First-principles data

| compound | method | result |
|---|---|---|
| Os(0001) (ε = +2%, T = 400 °C, p = 10000 Pa) | PBE | E_exch with layer 2 (minimum) 0.00 eV; forward barrier of the O + H step 1.63 eV; E_a(OH + H) 0.86 eV; log₁₀ of the cleaning time t_clean in s -1.05 |
| Ir3Au/Ru(0001) at −1% strain, 130 °C, 10000 Pa | RPBE | E_exch with layer 2 (minimum) 0.19 eV; E_a(OH + H) 0.49 eV |
| Ir(111) with a surface layer of Cu3Au (T = 400 °C, strain = +1.5%) | RPBE | E_exch with layer 2 (minimum) 1.19 eV; adsorption energy (ΔE_ads) for CO -0.625 eV |